Simulation summary

* InGa3NAs3 (space group Pmm2): PET-OMat-S (machine-learned potential) cell volume 171.8 Å³, number of formula units Z 1
* ErCl3 (space group C2/m): r2SCAN+rVV10 unit cell volume (112 atoms) 3375 Å³
* Zr2Mg2S5 (space group P-3m1): GGA-PBE cell volume 183.4 Å³, number of formula units Z 1
* Ru2CuNi2Co2 (space group Pm): SevenNet-l3i5 (machine-learned potential) cell volume (Z = 2) 167.5 Å³, volume per atom 11.97 Å³
* CdTi3C2 (space group R3m): r²SCAN cell volume (hexagonal axes, Z = 9) 719.8 Å³, volume per atom 13.33 Å³
* AlZr2 (space group I4/mcm): HSE cell volume V (12 atoms) 251.7 Å³, volume per atom 20.98 Å³
* V2Hf2C3N (space group Pmmm): PET-OMat-S (machine-learned potential) unit cell volume (8 atoms) 86.97 Å³
* MnVNa2H6 (space group P4/mnc): r2SCAN+rVV10 volume of the unit cell 202.8 Å³, number of atoms in the cell 20
* L10 RhTi: optB88-vdW unit-cell volume (Z = 1) 29.76 Å³
* AlZnRhIr (space group P4222): GGA-PBEsol cell volume (16 atoms) 211.6 Å³, volume per atom 13.23 Å³
* MoNb4Hf4 (space group I4/mmm): PET-OMAD-S (machine-learned potential) cell volume 339.9 Å³, number of atoms in the cell 18
* Hg2AsBr (space group P3m1): MACE-MPA-0 (machine-learned potential) unit-cell volume 133.1 Å³, number of formula units Z 1, volume per atom 33.28 Å³
* Re3Sn (space group Pm-3n): DFT-LDA cell volume V (Z = 2) 125.8 Å³, volume per atom 15.73 Å³
* Bi2PtCa (space group P-6m2): DFT-LDA cell volume (4 atoms) 108.8 Å³
* W2Y2O9 (space group P-1): PET-OMAD-S (machine-learned potential) cell volume V 316.2 Å³, number of formula units Z 2
* MoNp2LiO8 (space group Cmmm): r²SCAN cell volume (24 atoms) 320.2 Å³